Computed values

At the r²SCAN+D3(BJ) level, TiPt2S4Te2 (space group C2/m, No. 12) shows a unit cell volume of 400.6 Å³, a number of atoms in the cell of 18 and a volume per atom of 22.26 Å³.